DFT results

Formula	Space group	Method	Result
Li2RuGa3	R-3m, No. 166	r2SCAN	cell volume (hexagonal axes, Z = 3) 289.0 Å³
CuVO3	Cm, No. 8	PBEsol	volume of the conventional unit cell (Z = 2) 149.4 Å³
Tl2MoSe4	Pnma, No. 62	r²SCAN+rVV10	unit cell volume 839.2 Å³; number of atoms in the cell 28; volume per atom 29.97 Å³
NbO	Pm-3m	MS2	conventional cell volume 74.41 Å³; number of atoms in the cell 6